First-principles data

[r2SCAN+rVV10] BaSrPtZn (space group R3m): elastic constant (C11) = 57.8 GPa, elastic constant (C12) = 31.5 GPa, elastic constant (C13) = 10.7 GPa, elastic constant (C33) = 29.4 GPa, elastic constant (C44) = 4.7 GPa, elastic constant (C14) = 1.6 GPa
[DFT (r2SCAN)] SrB2Se4 (space group P2_1/c, No. 14): mean Bader charge (Sr) = 1.56 e, mean Bader charge (B) = 0.86 e, mean Bader charge (Se) = -0.82 e
[DFT (PBE)] Na3Si17 (space group Fd-3m): volume = 20.2 Å³/atom
[HSE06 with spin–orbit coupling] Cs2Al2O(AsO4)2 (space group P-1), electrons: Seebeck coefficient at 300 K (doping 1e+18 per cm³) = -395 μV/K, Seebeck coefficient at 300 K (doping 1e+19 per cm³) = -205 μV/K, Seebeck coefficient at 300 K (doping 1e+20 per cm³) = -64 μV/K
[r2SCAN+rVV10 with HSE06 band edges] Cd2HgS3 (space group Cmc2_1, No. 36), Hg antisite on the Cd site (Hg_Cd), in the growth limit that most favours this defect: formation energy with Fermi level at valence band top (charge +2) = 0.38 eV, formation energy with Fermi level at valence band top (charge 0) = 0.10 eV
[DD-PBE0] MgRbSbCl6 (space group P312, No. 149): calculated band gap = 5.65 eV
[DFT (r2SCAN)] SrMg7Al5 (space group Imm2): interband ε2 (3 eV) = 8.0, interband ε2 (5 eV) = 1.8
[r2SCAN+U] dittmarite-type KNiPO4·H2O: nearest neighbours (H–O) = 0.98 Å, nearest neighbours (P–O) = 1.52 Å, nearest neighbours (Ni–O) = 2.02 Å, nearest neighbours (K–O) = 2.67 Å
[DFT (r2SCAN)] YMg3Ni8 (space group R3m): unscreened plasma energy of free electrons = 3.43 eV, least unscreened plasma energy over polarisations = 3.16 eV, lowest plasmon = 10.59 eV, plasmonic quality −ε1/ε2 at 633 nm = 0.50, sunlight absorbed by an opaque piece = 35 %, daylight through a 10 nm film = 29 %
[DFT (r2SCAN)] PdIn/F-terminated diamond(110) metal-semiconductor junction: interface energy = -3.87 J/m²
[r2SCAN+rVV10] MoZnTeO6 (space group P2_12_12, No. 18): bulk over shear modulus = 2.08, longitudinal sound speed = 4.59 km/s, transverse sound speed = 2.48 km/s, mean sound speed = 2.77 km/s, Debye temperature = 352 K, minimum lattice thermal conductivity = 0.97 W/(m K)
[r2SCAN+rVV10] TmNa3Br6 (space group C2, No. 5): energy of formation = -1.93 eV/atom